{"compound": "CoRu2Al3Ge2", "space_group": "P-1", "method": "r²SCAN", "density [g cm⁻³]": 7.08, "cohesive energy per atom [eV/atom]": 4.91, "D(EF) [per eV per atom]": 0.134}
{"compound": "Cu2BiSbS4", "space_group": "Pmn2_1", "method": "GGA-PBEsol", "CBM effective mass [m_0]": 0.60}
{"compound": "antifluorite Li2Te", "space_group": "Fm-3m", "method": "GGA-PBEsol", "lowest optical-branch frequency at the BZ center (negative for an imaginary mode) [cm^-1]": 258.6, "κl,avg (300 K) [W/(m K)]": 8.480, "average lattice thermal conductivity of the isotopically pure crystal at 300 K [W/(m K)]": 9.180}
{"compound": "Au2O3", "space_group": "Fdd2", "measured": "density 10.61 g/cm³", "method": "r2SCAN+rVV10", "density [g cm⁻³]": 11.32, "formation energy ΔEcp relative to the most competing phases [meV/atom]": -63, "cohesive energy per atom [eV/atom]": 3.41}
{"compound": "IrGaGe", "space_group": "F-43m", "method": "r²SCAN", "formation energy per atom [eV/atom]": -0.30}
{"compound": "RbAuO2", "space_group": "Cmcm", "method": "r2SCAN+rVV10", "net magnetic moment μ [μB/atom]": 0.00}
{"compound": "RbLi2As", "space_group": "Pmmn", "method": "HSE", "theoretical smallest direct gap [eV]": 1.24}
{"compound": "NaEuHf2O6", "space_group": "Cmmm", "method": "r²SCAN", "density [g cm⁻³]": 7.97, "formation energy ΔEcp relative to the most competing phases [meV/atom]": 95, "cohesive energy per atom [eV/atom]": 6.59, "D(EF) [per eV per atom]": 0.28}
{"compound": "SnSi3", "space_group": "Fmm2", "system": "(001) plane strained biaxially by +1%, remaining dimensions unchanged", "method": "DFT-LDA", "remark": "doubtful: the gap is so narrow that the bands may be crossed or inverted", "theoretical energy band gap [eV]": 0.07}
{"compound": "Mg8SnSi3", "space_group": "Pm-3m", "method": "PET-OMAD-S (machine-learned potential)", "transverse wave speed cT in a polycrystalline solid [km/s]": 3.783, "Debye temperature derived from elastic moduli [K]": 443.5}
{"compound": "CaIr2Si2", "space_group": "I4/mmm", "method": "r²SCAN", "density [g cm⁻³]": 9.58, "formation energy ΔEcp relative to the most competing phases [meV/atom]": -117, "cohesive energy per atom [eV/atom]": 6.16, "D(EF) [per eV per atom]": 0.25}
{"compound": "CuPdF4", "space_group": "P2_1", "method": "r2SCANh", "formation energy per atom [eV/atom]": -1.70}
{"compound": "TaMoS4", "space_group": "Cm", "system": "2D sheet, 2-layer stack", "method": "PBE+D3(BJ)", "cleavage energy Ecl [J m⁻²]": 0.60}
{"compound": "HfZrSSe3", "space_group": "Pm", "system": "sheet, 1 layer", "method": "SevenNet-l3i5+D3(BJ) (machine-learned potential)", "cleavage energy Ecl [J m⁻²]": 0.41}
{"compound": "U3Rh4Ge4", "space_group": "Immm", "method": "GGA-PBEsol", "volume per atom [Å³/atom]": 17.4}
{"compound": "ScAlN2", "space_group": "R3m", "system": "uniaxial strain ∥ [1-100]: +1%", "method": "GGA-PBEsol", "remark": "doubtful", "hole effective mass mh* harmonically averaged over directions [m_0]": 2.121}
{"compound": "cubic CdTe", "measured": "electron mass 0.11 m_e (298 K)", "method": "WC", "CBM effective mass [m_0]": 0.05}
{"compound": "Ca2TiO2S2", "space_group": "I4/mmm", "method": "r²SCAN", "density [g cm⁻³]": 3.32, "formation energy ΔEcp relative to the most competing phases [meV/atom]": 59, "cohesive energy per atom [eV/atom]": 5.69}
{"compound": "CeFeB2", "space_group": "Pnma", "method": "r²SCAN", "modulus of rigidity (G) [GPa]": 109, "Young's modulus E [GPa]": 270}
{"compound": "LiCaAlF6 (LiCAF)", "measured": "optical gap 10.7 eV (optical absorption edge)", "method": "r²SCAN", "theoretical energy band gap [eV]": 8.81}
{"compound": "γ-GaSe", "measured": "GaSe (hexagonal, layered): density 5.03 g/cm³", "method": "r2SCAN+rVV10", "density [g cm⁻³]": 5.03, "formation energy ΔEcp relative to the most competing phases [meV/atom]": -90, "cohesive energy per atom [eV/atom]": 3.54}
{"compound": "SrTe2O6", "space_group": "P3", "method": "r²SCAN", "volume per atom [Å³/atom]": 14.8}
{"compound": "CsGdBeTe3", "space_group": "Cmcm", "method": "r2SCAN+rVV10", "density [g cm⁻³]": 5.38, "formation energy ΔEcp relative to the most competing phases [meV/atom]": 29, "cohesive energy per atom [eV/atom]": 3.97}
{"compound": "α-NiS", "space_group": "P6_3/mmc", "measured": "bulk modulus 156 GPa (NiAs type, isothermal, powder XRD)", "method": "r²SCAN", "bulk modulus B0 [GPa]": 113}
{"compound": "Rb3Cr2H9", "space_group": "R3m", "method": "r2SCAN+rVV10", "volume per atom [Å³/atom]": 15.5}
{"compound": "NaLi3(SO4)2", "space_group": "P-3", "method": "r²SCAN", "volume per atom [Å³/atom]": 10.5}
{"compound": "Li2CuF5", "space_group": "C2/c", "method": "r²SCAN", "volume per atom [Å³/atom]": 10.5}
{"compound": "EuTl2", "space_group": "P6_3/mmc", "method": "LAK", "largest atomic spin magnetic moment [μB]": 6.504}
{"compound": "marcasite LiO2", "space_group": "Pnnm", "system": "compare: mixture", "method": "PBEsol against the same mixture", "PBEsol energy relative to the mixture of competing phases [meV/atom]": -7}
{"compound": "(NH4)2ReI6", "space_group": "Fm-3m", "method": "r2SCAN+rVV10", "density [g cm⁻³]": 4.66, "formation energy ΔEcp relative to the most competing phases [meV/atom]": 10, "cohesive energy per atom [eV/atom]": 3.01}
{"compound": "Rh3InSnSb", "space_group": "P-6m2", "method": "GGA-PBEsol", "phonon-limited resistivity along the most conductive direction at 300 K [uOhm cm]": 3.23, "ratio of the resistivity along the least conductive direction to that along the most conductive": 17.51, "300 K nanowire resistivity for a square cross section 8 nm on a side [uOhm cm]": 5.3}
{"compound": "LiMg5NiCrO8", "space_group": "Immm", "method": "r2SCAN+rVV10", "density [g cm⁻³]": 4.25, "formation energy ΔEcp relative to the most competing phases [meV/atom]": 43, "cohesive energy per atom [eV/atom]": 5.26}